Calculated properties

## Zn₃NbAu₄ [No. 123]
hybrid DFT (HSE06) results
cell volume (Z = 1): 130.1 Å³

## Zr₂OsPd₂Hg₂ [No. 139]
DFT (r2SCAN) results
cell volume (14 atoms): 260.8 Å³

## SnAu₃ [No. 139]
DFT (r2SCAN) results
cell volume: 152.7 Å³
number of formula units Z: 2

## SrCa2Ga4 [Immm]
PBEsol+D3 results
cell volume (Z = 2): 352.1 Å³

## Sc4CS3 [Cmmm]
BLYP results
cell volume: 277.6 Å³
number of formula units Z: 2

## MgHg₂ZnTe₄ [No. 115]
PET-OMat-S (machine-learned potential) results
cell volume: 274.7 Å³
number of formula units Z: 1

## NbV₂O₆ [No. 18]
r2SCAN+U results
cell volume (36 atoms): 384.5 Å³

## rhombohedral potassium niobate [No. 160]
r2SCAN+rVV10 results
cell volume (hexagonal axes): 193.0 Å³
number of atoms in the cell: 15
volume per atom: 12.87 Å³

## TaPd [No. 123]
DFT (PBEsol) results
cell volume: 31.53 Å³
number of formula units Z: 1

## Sn2Sb2Te5 [P-3m1]
vdW-DF2 results
cell volume (Z = 1): 340.2 Å³
volume per atom: 37.80 Å³

## Hg₄SiGe₃ [No. 25]
DFT (PBEsol) results
cell volume: 210.7 Å³
number of formula units Z: 1

## Cd3Zn2S5 [R3m]
DFT (r2SCAN) results
cell volume (hexagonal axes, 30 atoms): 689.1 Å³

## WSi₂O₇ [No. 90]
DFT (r2SCAN) results
cell volume (Z = 4): 601.6 Å³
volume per atom: 15.04 Å³

## ScPdSi [No. 187]
PET-OMAD-S (machine-learned potential) results
cell volume: 97.13 Å³
number of formula units Z: 2
volume per atom: 16.19 Å³

## C₁₈H₂₄CuN₆O₁₀ [No. 2]
r2SCAN+rVV10 results
cell volume: 500.3 Å³
number of formula units Z: 1
volume per atom: 8.480 Å³

## Co₂Ni₂GeTi [No. 99]
DFT (PBEsol) results
cell volume (Z = 1): 71.66 Å³
volume per atom: 11.94 Å³

## Sc4N2O3 [C2/m]
MACE-MPA-0+D3(BJ) (machine-learned potential) results
cell volume (18 atoms): 218.9 Å³

## InBAlN3 [P21]
MACE-MPA-0 (machine-learned potential) results
cell volume: 121.4 Å³
number of formula units Z: 2

## HfNbCrN₃ [No. 15]
DFT (r2SCAN) results
cell volume: 253.9 Å³
number of formula units Z: 4

## Ca₂ScBiO₆ [No. 225]
DFT (PBEsol) results
cell volume (Z = 4): 542.4 Å³

## Ta₆MoW₄Cu [No. 44]
BEEF-vdW results
cell volume: 405.0 Å³
number of atoms in the cell: 24

## rutile-type tantalum dioxide
hybrid DFT (HSE06) results
cell volume: 70.01 Å³
number of formula units Z: 2
volume per atom: 11.67 Å³

## Ba₂HfO₄ [No. 139]
optB88-vdW results
cell volume (14 atoms): 237.7 Å³

## tantalum dioxychloride [No. 44]
r2SCAN+rVV10 results
cell volume (Z = 4): 269.3 Å³